We ran HSE06 + spin-orbit coupling on p-type carriers in Zn3BeSe4 (#215) and found that its Seebeck coefficient at 300 K (doping 1e+18 per cm³) is 513 μV/K, its Seebeck coefficient at 300 K (doping 1e+19 per cm³) is 317 μV/K, its Seebeck coefficient at 300 K (doping 1e+20 per cm³) is 141 μV/K and its Seebeck coefficient at 300 K (doping 1e+21 per cm³) is 46 μV/K.